Calculations on Hf$_4$Mn$_3$Zn$_6$ (R$\bar{3}$m) with r²SCAN yield a cell volume (hexagonal axes) of 629.8 Å³ and a number of atoms in the cell of 39. With PET-MAD-S 1.6 (machine-learned potential), we obtain for Al$_3$AsP$_2$ (Cc) a cell volume (24 atoms) of 510.9 Å³. With PW91, we obtain for wurtzite cadmium selenide a cell volume (4 atoms) of 117.9 Å³. Calculations on L12 InPt$_3$ (Pm$\bar{3}$m) with PBE yield a cell volume of 66.36 Å³ and a number of atoms in the cell of 4. With r²SCAN, we obtain for Au$_4$Sc (I4/m) a cell volume (10 atoms) of 177.1 Å³. With r²SCAN, we obtain for Ca$_2$GaGe$_3$Pt$_4$ (P$\bar{4}$m2) a cell volume of 186.3 Å³ and a number of formula units Z of 1. With r²SCAN, we obtain for SrPbS2 (R-3m) a cell volume (hexagonal axes) of 327.2 Å³ and a number of atoms in the cell of 12. With r²SCAN, we obtain for O$_5$Rb$_4$W (I4) a cell volume (Z = 2) of 402.1 Å³.